* C7H8KNO3 [P21/c]: r2SCAN+rVV10 computed smallest direct band-gap energy Eg,dir 3.45 eV
* Ca5YbO6 [C2/m]: DFT-HSE06 computed smallest direct band-gap energy Eg,dir 1.42 eV, computed band gap including spin-orbit coupling 0.85 eV, computed min. direct gap (incl. SOC) 0.85 eV